First-principles data

| Crystal | Space group | System | Theory | E_vac − E_VBM at the G0W0 level [eV] | EA (G0W0, most stable surface) [eV] |
|---|---|---|---|---|---|
| GaO₁₂Ti₄V | No. 35 | (1 1 0) face | band alignment in G0W0 (on r²SCAN's bands) | 8.40 | 6.06 |
| BaNiO₆Te | No. 149 | (112̄2) face | band alignment in G0W0 (on r²SCAN's bands) | 7.23 | 4.35 |
| monoclinic MoO₄Zn | - | (0 1 0) face | band alignment in G0W0 (on r²SCAN's bands) | 8.08 | 4.50 |